DFT results

Mg4NiAu2 (10-10) surface in R-3m, thickness t = 6.4 Å by r²SCAN → work function 3.62 eV